{"formula": "LuMo5", "sg": "P4/mmm", "case": "-1% uniaxial strain along [100]", "xc": "HSE06", "density of states within about 0.2 eV of the Fermi level [states/eV per atom]": 0.621, "energy relative to the unstrained cell [meV/atom]": 1.703, "uniaxial stress, positive in tension [GPa]": -3.217}
{"formula": "Co3Pt2Cu", "sg": "C2/m", "xc": "vdW-DF-cx", "density of states within about 0.2 eV of the Fermi level [states/eV per atom]": 0.843, "spin polarisation near the Fermi level [%]": -60.81, "largest spin moment on one atom [μB]": 1.788}
{"formula": "Pd2CuAl3", "sg": "P-3m1", "xc": "r²SCAN", "density of states within about 0.2 eV of the Fermi level [states/eV per atom]": 0.204, "Drude plasma energy (mean over directions) [eV]": 6.930, "Drude plasma energy (in the basal plane) [eV]": 7.363, "Drude plasma energy (along c) [eV]": 5.971, "resistivity times mean free path, ρλ (mean over directions) [10⁻¹⁶ Ω m²]": 11.62, "resistivity times mean free path, ρλ (in the basal plane) [10⁻¹⁶ Ω m²]": 10.32}
{"formula": "Nb2ZrSeTe5", "sg": "P3m1", "case": "-1.2% biaxial strain in the (0001) plane", "xc": "vdW-DF-cx", "density of states within about 0.2 eV of the Fermi level [states/eV per atom]": 0.673}
{"formula": "AgRhPdZn", "sg": "F-43m", "xc": "HSE06", "density of states within about 0.2 eV of the Fermi level [states/eV per atom]": 0.497, "mean Fermi velocity [10⁵ m/s]": 3.141, "elastic constant C11 [GPa]": 149.3, "elastic constant C12 [GPa]": 149.8, "elastic constant C44 [GPa]": 72.92}
{"formula": "MgSc2Pd3", "sg": "P4/mmm", "case": "+3.6% strain along [110], no Poisson relaxation", "xc": "HSE06", "remark": "doubtful", "density of states within about 0.2 eV of the Fermi level [states/eV per atom]": 0.431}
{"formula": "TaSe2", "sg": "R-3m", "xc": "rev-vdW-DF2", "density of states within about 0.2 eV of the Fermi level [states/eV per atom]": 0.561, "mean Fermi velocity [10⁵ m/s]": 4.809}
{"formula": "TaNbCo4Mo2", "sg": "P-4m2", "case": "ε_biax = +0.5% in the (001) plane", "xc": "PBEsol", "density of states within about 0.2 eV of the Fermi level [states/eV per atom]": 1.313, "energy relative to the unstrained cell [meV/atom]": 0.235, "mean in-plane stress, positive in tension [GPa]": 0.896}
{"formula": "FeSb2", "sg": "I4/mcm", "xc": "BLYP", "density of states within about 0.2 eV of the Fermi level [states/eV per atom]": 0.870, "spin polarisation near the Fermi level [%]": -49.99, "largest spin moment on one atom [μB]": 2.485}
{"formula": "Co4PdNi", "sg": "P3m1", "case": "(11-20) slab, 7.6 Å thick film", "xc": "r²SCAN", "density of states within about 0.2 eV of the Fermi level [states/eV per atom]": 0.795, "spin polarisation near the Fermi level [%]": -58.38, "largest spin moment on one atom [μB]": 2.176}
{"formula": "Zr3IrRhNiAl3", "sg": "P-6", "xc": "TPSS", "density of states within about 0.2 eV of the Fermi level [states/eV per atom]": 0.483}
{"formula": "W4Mo3", "sg": "C2/m", "case": "(001) slab, 5.2 Å thick film", "xc": "HSE06", "density of states within about 0.2 eV of the Fermi level [states/eV per atom]": 0.952}
{"formula": "Mo6RhAg", "sg": "Pm-3", "xc": "r2SCAN+D3(BJ)-ATM", "density of states within about 0.2 eV of the Fermi level [states/eV per atom]": 1.117}
{"formula": "Hf2GeSb3", "sg": "P-4m2", "xc": "PBEsol", "density of states within about 0.2 eV of the Fermi level [states/eV per atom]": 0.355, "Drude plasma energy (mean over directions) [eV]": 3.578, "Drude plasma energy (in the basal plane) [eV]": 4.092, "resistivity times mean free path, ρλ (mean over directions) [10⁻¹⁶ Ω m²]": 24.28, "resistivity times mean free path, ρλ (in the basal plane) [10⁻¹⁶ Ω m²]": 19.34}
{"formula": "Ba2PdCu", "sg": "R3m", "xc": "TASK", "density of states within about 0.2 eV of the Fermi level [states/eV per atom]": 0.736}
{"formula": "SrZrNi2", "sg": "P4/mmm", "xc": "HSE06", "density of states within about 0.2 eV of the Fermi level [states/eV per atom]": 0.523, "mean Fermi velocity [10⁵ m/s]": 4.378, "shear modulus (Hill average) [GPa]": 34.48, "Young's modulus (Hill average) [GPa]": 89.18, "elastic constant C11 [GPa]": 149.4, "elastic constant C12 [GPa]": 44.20}
{"formula": "Zr3S4Te2", "sg": "P3m1", "case": "P = 4.5 GPa", "xc": "r2SCAN+D3(BJ)", "density of states within about 0.2 eV of the Fermi level [states/eV per atom]": 0.231}
{"formula": "Mg2TiAu3", "sg": "P4/mmm", "case": "(101) slab, 12.1 Å thick film", "xc": "r²SCAN", "density of states within about 0.2 eV of the Fermi level [states/eV per atom]": 0.530, "spin polarisation near the Fermi level [%]": 16.95, "largest spin moment on one atom [μB]": 1.057}
{"formula": "Ga3B2P3Sb2", "sg": "R3m", "xc": "SCAN+rVV10", "density of states within about 0.2 eV of the Fermi level [states/eV per atom]": 0.108}
{"formula": "Pd4Si3Ge", "sg": "Pm", "xc": "HSE06", "density of states within about 0.2 eV of the Fermi level [states/eV per atom]": 0.238}
{"formula": "ZnLaAg2", "sg": "R-3m", "case": "fixed MgLaAg2 cell", "xc": "PBEsol", "density of states within about 0.2 eV of the Fermi level [states/eV per atom]": 0.768, "mean Fermi velocity [10⁵ m/s]": 4.774}
{"formula": "MgNi2Al", "sg": "P4/mmm", "xc": "LDA", "density of states within about 0.2 eV of the Fermi level [states/eV per atom]": 0.486, "mean Fermi velocity [10⁵ m/s]": 5.082, "shear modulus (Hill average) [GPa]": 61.67, "Young's modulus (Hill average) [GPa]": 160.4, "elastic constant C11 [GPa]": 183.9, "elastic constant C12 [GPa]": 106.9}
{"formula": "Cr2Pd", "sg": "P4/nmm", "case": "P = 2 GPa", "xc": "MS-B86bl", "density of states within about 0.2 eV of the Fermi level [states/eV per atom]": 0.847}
{"formula": "B2 TiPd", "sg": "Pm-3m", "case": "P = 7.5 GPa", "xc": "SCAN", "density of states within about 0.2 eV of the Fermi level [states/eV per atom]": 1.316, "mean Fermi velocity [10⁵ m/s]": 3.958}